Computed values

| formula | symmetry | system | theory | result |
|---|---|---|---|---|
| YNb0.65Ta0.35O4 | C2/c | random mixed crystal | HSE06 | energy of the lowest conduction band near the k-point (0.01, 0.11, 0.35) above the valence-band top 5.33 eV; energy of the lowest conduction band near the k-point (0, 0.85, 0) above the valence-band top 5.34 eV; energy of the lowest conduction band near the k-point (0.77, 0, −0.37) above the valence-band top 5.50 eV; energy of the lowest conduction band near the k-point (0.21, 1, −0.29) above the valence-band top 5.60 eV |
| HfS1.481Se0.519 | P-3m1 | random alloy | HSE06 | E_c(M) − E_VBM 1.77 eV; energy of the lowest conduction band near the k-point (0, 0.29, 0.26) above the valence-band top 2.00 eV |
| Zn0.375Mg0.625GeAs2 | I-42d | random alloy | HSE06 | band gap to the lowest conduction band at (0.5, 0.5, 0) on the Brillouin zone boundary 1.60 eV |
| AlNb0.9Ta0.1O4 | C2/m | random mixed crystal | HSE06 | band gap to the lowest conduction band at (0, 0, 0.5) on the Brillouin zone boundary 5.14 eV; energy of the lowest conduction band near the k-point (0.83, 0, −0.17) above the valence-band top 5.23 eV; energy of the lowest conduction band near the k-point (0.03, 0.43, 0.48) above the valence-band top 5.46 eV; energy of the lowest conduction band near the k-point (0.11, 0.42, −0.3) above the valence-band top 5.48 eV |
| Cu2Cd0.25Zn0.75GeS4 | Pmn21 | random mixed crystal | HSE06 | energy of the lowest conduction band near the k-point (0, 0, 0.34) above the valence-band top 2.11 eV |